According to mBEEF, SrCa$_2$As$_2$ (P$\bar{3}$m1) has a volume of the unit cell (Z = 1) of 155.8 Å³. According to r²SCAN, SrAg$_4$As$_2$ (R$\bar{3}$m) has a volume of the unit cell (hexagonal axes, Z = 3) of 440.6 Å³ and a volume per atom of 20.98 Å³. At the r²SCAN level, Hg$_8$Zn$_4$Se$_6$Te$_3$S$_3$ (Cm) shows a volume of the unit cell (Z = 2) of 1327 Å³ and a volume per atom of 27.65 Å³. According to r²SCAN, ZrCu$_2$Zn (Fm$\bar{3}$m) has a volume of the unit cell (16 atoms) of 233.8 Å³. According to MACE-MPA-0 (machine-learned potential), Hf$_3$Ta$_2$SbN$_6$ (P3m1) has a volume of the unit cell of 149.0 Å³ and a number of atoms in the cell of 12. At the SevenNet-0+D3(BJ) (machine-learned potential) level, NaAuF$_6$ (R$\bar{3}$) shows a volume of the unit cell (hexagonal axes) of 332.8 Å³ and a number of formula units Z of 3. At the optB86b-vdW level, Si2CGe (R3m) shows a volume of the unit cell (hexagonal axes) of 182.0 Å³, a number of formula units Z of 3 and a volume per atom of 15.17 Å³. At the rVV10 level, CaAgSI (R$\bar{3}$m) shows a volume of the unit cell (hexagonal axes, Z = 6) of 667.0 Å³ and a volume per atom of 27.79 Å³. According to r2SCAN+rVV10, LaHf$_2$CoIr (Cmcm) has a volume of the unit cell of 415.9 Å³ and a number of atoms in the cell of 20. According to r²SCAN, BaIn2Ge2 (Pnma) has a volume of the unit cell of 568.8 Å³, a number of formula units Z of 4 and a volume per atom of 28.44 Å³. According to GGA-PBE, In$_3$NPAs (P3m1) has a volume of the unit cell (6 atoms) of 142.3 Å³. At the r²SCAN level, RbFeSe$_2$ (I$\bar{4}$m2) (remark: not the ground state; doubtful: it relaxed to a cell whose proportions differ from the given one's by over 8%) shows a volume of the unit cell of 225.0 Å³ and a number of formula units Z of 2. According to HSE06+D3, In$_3$Se$_3$Cl (P3m1) has a volume of the unit cell (Z = 1) of 189.6 Å³. According to HSE, Ba$_2$SrIn$_2$P$_4$ (C2/m) has a volume of the unit cell (18 atoms) of 507.6 Å³. According to MACE-MPA-0+D3(BJ) (machine-learned potential), TeAsI (P63mc) has a volume of the unit cell (Z = 2) of 188.2 Å³. At the r²SCAN level, KMgP (P4/nmm) shows a volume of the unit cell of 148.9 Å³, a number of atoms in the cell of 6 and a volume per atom of 24.82 Å³. At the r2SCAN+rVV10 level, In$_2$WN$_4$ (I$\bar{4}$2d) shows a volume of the unit cell (Z = 4) of 422.8 Å³. According to rev-vdW-DF2, NbCl$_3$Br (C2/m) has a volume of the unit cell (Z = 4) of 508.8 Å³. According to r²SCAN, Cs4ZrTe4 (C2/c) has a volume of the unit cell (Z = 4) of 1887 Å³. According to GGA-PBEsol, brizziite (sodium antimonate) has a volume of the unit cell (hexagonal axes, Z = 6) of 394.9 Å³ and a volume per atom of 13.16 Å³. At the r2SCAN+rVV10 level, Ca$_2$HfS$_4$ (Pbam) shows a volume of the unit cell (Z = 2) of 312.8 Å³ and a volume per atom of 22.34 Å³. At the r²SCAN level, Ta$_2$Pt (I4/mmm) shows a volume of the unit cell of 101.3 Å³ and a number of atoms in the cell of 6. At the r2SCAN+D3(BJ) level, Sc2WN4 (Fddd) shows a volume of the unit cell of 716.1 Å³ and a number of formula units Z of 8. At the PET-OMat-S (machine-learned potential) level, WCoAl$_{10}$ (R$\bar{3}$) shows a volume of the unit cell (hexagonal axes, 36 atoms) of 544.9 Å³. According to r2SCANh, Mg$_{18}$Hg$_{17}$GaS$_{36}$ (C2) has a volume of the unit cell (Z = 2) of 3466 Å³. According to r2SCAN+D3(BJ)-ATM, K3NaMoWO8 (P3m1) has a volume of the unit cell (14 atoms) of 233.8 Å³ and a volume per atom of 16.70 Å³. At the GGA-PBEsol level, cesium peroxide (CsO) (Cmce) shows a volume of the unit cell (16 atoms) of 403.1 Å³ and a volume per atom of 25.19 Å³. At the AM05 level, Cr$_3$Ni (Pm$\bar{3}$n) shows a volume of the unit cell of 87.28 Å³ and a number of atoms in the cell of 8. At the r2SCAN+rVV10 level, LiInTeS (I2$_1$2$_1$2$_1$) shows a volume of the unit cell (16 atoms) of 433.3 Å³. According to GGA-PBEsol, AgAu2In (F-43m) has a volume of the unit cell (Z = 4) of 286.1 Å³ and a volume per atom of 17.88 Å³. At the N12 level, NbMo$_2$Si$_6$ (C222) shows a volume of the unit cell (Z = 2) of 246.6 Å³. According to r2SCAN+rVV10, NaTa$_6$Ni$_{30}$Cu$_6$Te$_6$ (Cmmm) has a volume of the unit cell (Z = 2) of 1435 Å³ and a volume per atom of 14.64 Å³.